Calculated properties

Crystal; Space group; Theory; ΔHf [eV per atom]
GaCoFe; P-3m1; r2SCAN; -0.14